With r2SCAN+U, we obtain for monoclinic Fe2SrF6 (C2/m) a number of electrons in occupied 3d states per Fe atom of 6.1, an iron 3d band centre (filled states only, valence band top at zero) of -3.31 eV, a number of electrons in occupied 2p states per F atom of 5.8 and a fluorine 2p band centre (filled states only, valence band top at zero) of -5.17 eV.

Calculations on orthorhombic Au5Ge (Cmmm) with r2SCAN (remark: elastically unstable) yield an elastic tensor component C11 of 161 GPa, an elastic tensor component C12 of 130 GPa, an elastic tensor component C13 of 88.8 GPa, an elastic tensor component C22 of 209 GPa, an elastic tensor component C23 of 119 GPa and an elastic tensor component C33 of 152 GPa.

Calculations on tetragonal CoAgP (P4/nmm) with SOGGA yield an average volume per atom of 13 Å³ per atom.

Calculations on orthorhombic NpScO3 (Pnma) with r2SCAN yield a formation energy of -3.7 eV atom⁻¹.

With r2SCAN, we obtain for hexagonal Au7Mg12Sr2 (P-6) an elastic tensor component C11 of 83.0 GPa, an elastic tensor component C12 of 46.3 GPa, an elastic tensor component C13 of 52.7 GPa, an elastic tensor component C33 of 70.5 GPa and an elastic tensor component C44 of 28.7 GPa.

Calculations on cubic AgY5Se8 (F-43m) (at 300 kelvin) with r2SCAN+rVV10 yield a median mean free path Λ of thermal energy carriers of 51 nm, a median heat-carrier speed of 1.7 km/s and a τ_median of heat-conducting phonons of 22 ps.

Calculations on orthorhombic InZn2OF5 (Pmn21) with r2SCAN+rVV10, averaged at 300 K yield an average effective mass of holes of 10.82 mₑ.

Calculations on orthorhombic Ni5Co6Ir (Cmmm) with HSE12 yield a DOS within ~0.4 eV of E_F of 0.296 states/eV per atom, a spin polarization ratio near the Fermi energy of -40.38 % and a maximum local spin moment of 2.242 Bohr magnetons.

Calculations on BiIn4SnS8 (R3m) with r2SCAN+rVV10 yield a CIELAB lightness of 58, an a* value of 6, a b* value of -5 and a CIE 1976 a,b chroma of 8.

With r2SCAN+rVV10, we obtain for orthorhombic potassium calcium iodide (Cmcm) a number of electrons in occupied 3p states per K atom of 6.0, a potassium 3p band centre (filled states only, valence band top at zero) of -12.75 eV, a number of electrons in occupied 5p states per I atom of 5.7 and an iodine 5p band centre (filled states only, valence band top at zero) of -1.19 eV.

Calculations on Ag2NiF4 (Pbam) (at 300 K) with r2SCAN+U yield a grain-interior phonon thermal conductivity parallel to a at 100 nm grain size of 1.1 W m-1 K-1, a κ_L along b in a single 100 nm grain of 0.75 W m-1 K-1 and a phonon thermal conductivity in the c direction inside one 100 nm grain of 1.9 W m-1 K-1.

With r2SCAN, we obtain for orthorhombic FeMn3Nb4 (Pmmm) an average volume per atom of 14 Å³ per atom.

Calculations on tetragonal Ga8PdLa2 (P4/mmm) with r2SCAN yield a real part ε_1 of the complex permittivity for 633 nm light of -11 and an imaginary part of the relative permittivity at 633 nm of 31.

With r2SCAN, we obtain for orthorhombic InNa2F5 (Cmcm) an electron effective mass m_e* along the a direction of 0.62 mₑ, an effective electron mass in the c direction of 0.65 mₑ and an electron effective mass along the b axis of 0.74 mₑ.

With r2SCAN, we obtain for cubic Bi6Sr4O19 (I23) a calculated density of 6.91 g/cm3, a formation energy ΔE_cp relative to the most competing phases of 66 meV/atom and a crystal binding energy relative to isolated atoms of 4.17 eV atom⁻¹.

With r2SCAN+rVV10 and r2SCAN, we obtain for rhombohedral SmRbS2 (R-3m) an average LO phonon energy of 34 meV.